Computed values

trigonal InAl4GaN6 in P3m1; PET-OMAD-S (machine-learned potential); volume of the unit cell (Z = 1) 136.9 Å³
monoclinic V2Mo2O11 in C2; r2SCAN+rVV10; volume of the unit cell 395.7 Å³; number of formula units Z 2
trigonal Pt2CdGa2 in P-3m1; WC; volume of the unit cell (5 atoms) 88.35 Å³
NiAs-type chromium monotelluride in P6_3/mmc; SevenNet-0 (machine-learned potential); volume of the unit cell (4 atoms) 93.36 Å³
tetragonal Ag4PbCd2SnS8 in P-4; r2SCAN+rVV10; volume of the unit cell 393.3 Å³; number of formula units Z 1; volume per atom 24.58 Å³
orthorhombic CuZnGaS3 in C222; r2SCAN meta-GGA; volume of the unit cell 453.6 Å³; number of formula units Z 4; volume per atom 18.90 Å³
hexagonal InAlS3 in P6_3/mmc; PET-OMAD-S (machine-learned potential); volume of the unit cell (10 atoms) 204.2 Å³; volume per atom 20.42 Å³
monoclinic CsBi2ClF6 in C2/m; r2SCAN+rVV10; volume of the unit cell (Z = 2) 353.2 Å³
cubic Rb2NaScF6 in Fm-3m; SevenNet-l3i5 (machine-learned potential); volume of the unit cell 668.9 Å³; number of atoms in the cell 40
monoclinic Na2Pb2S3 in C2/m; HSE06 hybrid DFT; volume of the unit cell (14 atoms) 404.9 Å³
YPd2AlGa2 in P-3m1; PET-OMat-S (machine-learned potential); volume of the unit cell 108.7 Å³; number of atoms in the cell 6; volume per atom 18.11 Å³
hexagonal tricopper arsenide in P6_3/mmc; DFT (PBEsol); volume of the unit cell 107.8 Å³; number of atoms in the cell 8
monoclinic Nb2AuZn in P2_1/m; r2SCAN meta-GGA; volume of the unit cell (Z = 2) 133.7 Å³; volume per atom 16.71 Å³
tetragonal AgH4MoNS4 in I-4; PET-OMAD-S+D3(BJ) (machine-learned potential); volume of the unit cell (Z = 2) 323.3 Å³; volume per atom 14.69 Å³
rhombohedral ZrSi3CGe3 in R3m; DFT (PBEsol); volume of the unit cell (hexagonal axes, Z = 3) 472.1 Å³; volume per atom 19.67 Å³
tetragonal cadmium selenide in P4_2/mnm; HSE06 hybrid DFT; volume of the unit cell 244.2 Å³; number of atoms in the cell 8; volume per atom 30.53 Å³
orthorhombic ZrTiSi2 in Pmn2_1; r2SCAN+rVV10; volume of the unit cell 129.1 Å³; number of formula units Z 2
tetragonal Ti4PdAl5 in P4/mmm; r2SCAN meta-GGA; volume of the unit cell (Z = 1) 157.3 Å³
cubic TiCoRhSi in F-43m; r2SCAN meta-GGA; volume of the unit cell (Z = 4) 205.9 Å³; volume per atom 12.87 Å³
monoclinic Ba3CaAg4Sn4 in C2; r2SCAN meta-GGA; volume of the unit cell (24 atoms) 692.1 Å³
orthorhombic Sr2NbO3N in Cmc2_1; r2SCANh; volume of the unit cell 413.3 Å³; number of formula units Z 4
tetragonal Zr3Sc3Ru2Pd4 in I4/mmm; SevenNet-l3i5 (machine-learned potential); volume of the unit cell (24 atoms) 436.4 Å³
tetragonal TiPtCu2 in P4/mmm; SevenNet-l3i5 (machine-learned potential); volume of the unit cell (Z = 1) 55.29 Å³; volume per atom 13.82 Å³
MgHN in Ama2; SOGGA; volume of the unit cell 113.3 Å³; number of formula units Z 4
hexagonal NiAuCo3In in P-6m2; PET-OMat-S (machine-learned potential); volume of the unit cell (6 atoms) 83.24 Å³
tetragonal CuBe2AlTe4 in I-4; r2SCAN+rVV10; volume of the unit cell 395.0 Å³; number of atoms in the cell 16
rhombohedral InAlN2 in R-3m; DFT (PBEsol); volume of the unit cell (hexagonal axes) 124.8 Å³; number of formula units Z 3
trigonal PbGeSeO6 in P312; MACE-MPA-0 (machine-learned potential); volume of the unit cell 120.0 Å³; number of atoms in the cell 9
tetragonal Ca2AuAg in P4/mmm; PET-OMAD-S (machine-learned potential); volume of the unit cell 93.36 Å³; number of atoms in the cell 4
CsCl-type ThBi; r2SCAN meta-GGA; volume of the unit cell (2 atoms) 61.82 Å³; volume per atom 30.91 Å³
cubic GaAl3As4 in P-43m; DFT (PBEsol); volume of the unit cell 183.9 Å³; number of atoms in the cell 8; volume per atom 22.98 Å³
hexagonal nickel monoboride in P6_3/mmc; r2SCAN meta-GGA; volume of the unit cell (8 atoms) 67.76 Å³; volume per atom 8.470 Å³